Experimental results

In the laboratory, Np (Pnma, α) shows a Sommerfeld coefficient of 14 mJ/(mol K²).